Calculated properties

| formula | symmetry | functional | remark | result |
|---|---|---|---|---|
| LaP4Y3 | Cmmm | r2SCAN | - | atomic volume 24.2 Å³/atom |
| Ba3SrNi2Sb2O12 | P-4m2 | HSE06 | - | theoretical band gap 0.00 eV |
| AsBa2BiLi2 | Ama2 | r2SCAN | doubtful: the cell isn't fully relaxed | E_f -1.10 eV atom⁻¹ |
| Ba2Re6S11 | R-3c | r2SCAN | - | avg. Bader vol. (Ba) 26.2 Å³; avg. Bader vol. (Re) 13.4 Å³; avg. Bader vol. (S) 23.9 Å³ |